First-principles data

We ran r²SCAN on ZrNi4Pt intermetallic in F-43m and found that its energy above hull is 0.0 meV/atom, its cohesive energy is 5.50 eV/atom, its states at Fermi level is 0.66 per eV per atom, its unenhanced Sommerfeld coefficient is 9.24 mJ/(mol K²), its density is 11.34 g/cm³ and its formation energy with spin-orbit coupling is -0.501 eV/atom. When TlBa7(BO3)6 in R-3 is calculated with r²SCAN, the energy above hull is 7 meV/atom, the cohesive energy is 6.05 eV/atom, the states at Fermi level is 0.37 per eV per atom, the unenhanced Sommerfeld coefficient is 27.8 mJ/(mol K²), the density is 5.19 g/cm³ and the formation energy with spin-orbit coupling is -2.778 eV/atom. When Sr3ZnAl3 intermetallic in C2/m is calculated with r²SCAN, the energy above hull is 43 meV/atom, the cohesive energy is 2.75 eV/atom, the states at Fermi level is 0.50 per eV per atom, the unenhanced Sommerfeld coefficient is 8.19 mJ/(mol K²) and the density is 3.31 g/cm³. When the (100) surface of RuWO5 in Pmma (3.8 Å film) is calculated with PBEsol+DMFT, the electronic heat capacity coefficient γ is 13.853 mJ/(mol K²). When HfMoSe3Te in P3m1 is calculated with PBEsol+DMFT, the electronic heat capacity coefficient γ is 2.976 mJ/(mol K²). We ran r²SCAN on the lanthanum magnesium zinc germanide LaMgZn2Ge2 in P-3m1 and found that its energy above hull is 60 meV/atom, its cohesive energy is 3.20 eV/atom, its states at Fermi level is 0.29 per eV per atom, its unenhanced Sommerfeld coefficient is 4.14 mJ/(mol K²) and its density is 6.12 g/cm³. We ran PBEsol+DMFT on Fe6InGa3Al2 intermetallic in Cm and found that its electronic heat capacity coefficient γ is 256.7 mJ/(mol K²). When a-(ZrO2)0.659(Y2O3)0.117(TiO2)0.223 is calculated with r2SCAN+rVV10 (remark: a learned potential made the glass), the vibrational entropy at 300 K is 2.26 k_B per atom and the zero-point energy is 68.1 meV/atom.